At the r²SCAN level, PbY2S4 (lead yttrium sulfide) in Cmcm, #63 shows a shear elastic modulus of 28 GPa and a modulus of elasticity in tension of 74 GPa. According to r²SCAN, Y2RuGe in Amm2 has a shear elastic modulus of 33.5 GPa, a modulus of elasticity in tension of 89.4 GPa, a Poisson's ratio σ of 0.33, a ρ of 6.58 g/cm^3, a K of 89.6 GPa and a universal anisotropy index A^U of 0.99. At the r2SCAN+rVV10 level, La10Ga5Cl4 in I4/mcm shows a shear elastic modulus of 21.2 GPa, a modulus of elasticity in tension of 55.5 GPa, a Poisson's ratio σ of 0.31, a ρ of 6.06 g/cm^3, a K of 48.1 GPa and a universal anisotropy index A^U of 0.72. According to r2SCAN+rVV10, CrSCl in Pmmn, #59 has a shear elastic modulus of 29 GPa and a modulus of elasticity in tension of 69 GPa. According to r²SCAN, WRh3 in P63/mmc has a shear elastic modulus of 148 GPa, a modulus of elasticity in tension of 383 GPa, a Poisson's ratio σ of 0.30, a ρ of 14.6 g/cm^3, a K of 312 GPa and a universal anisotropy index A^U of 0.06. At the r²SCAN level, the La-Zn-Ga compound LaZn4Ga2 in Cmmm, #65 shows a shear elastic modulus of 42.9 GPa, a modulus of elasticity in tension of 109 GPa, a Poisson's ratio σ of 0.27, a ρ of 7.12 g/cm^3, a K of 80.7 GPa and a universal anisotropy index A^U of 0.59. At the r²SCAN level, SrGeP2 in I-42d, #122 shows a shear elastic modulus of 11.9 GPa, a modulus of elasticity in tension of 33.1 GPa, a Poisson's ratio σ of 0.40, a ρ of 3.79 g/cm^3, a K of 45.9 GPa and a universal anisotropy index A^U of 33. According to r²SCAN, the Ba-Pd-Cu-In compound BaPdCuIn in R3m, #160 has a shear elastic modulus of 19.3 GPa, a modulus of elasticity in tension of 51.4 GPa, a Poisson's ratio σ of 0.33, a ρ of 6.80 g/cm^3, a K of 48.5 GPa and a universal anisotropy index A^U of 1.5. According to r²SCAN, InSbS4 in Imma, #74 has a shear elastic modulus of 25.2 GPa, a modulus of elasticity in tension of 62.8 GPa, a Poisson's ratio σ of 0.25, a ρ of 4.20 g/cm^3, a K of 40.8 GPa and a universal anisotropy index A^U of 0.71. At the r2SCAN+rVV10 level, Bi3SbAs4 in Pm-3m shows a shear elastic modulus of 43.9 GPa, a modulus of elasticity in tension of 110 GPa, a Poisson's ratio σ of 0.25, a ρ of 8.39 g/cm^3, a K of 72.7 GPa and a universal anisotropy index A^U of 2.0. According to r²SCAN, the Sr-Ag-In compound SrAgIn6 in P4/mmm, #123 has a shear elastic modulus of 13.5 GPa, a modulus of elasticity in tension of 36.9 GPa, a Poisson's ratio σ of 0.37, a ρ of 6.75 g/cm^3 and a K of 45.5 GPa. According to r2SCAN+rVV10, SrAuScTe3 (strontium gold scandium telluride) in P2_1/m, #11 has a shear elastic modulus of 18.1 GPa, a modulus of elasticity in tension of 47.5 GPa, a Poisson's ratio σ of 0.31, a ρ of 6.85 g/cm^3, a K of 41.5 GPa and a universal anisotropy index A^U of 2.5.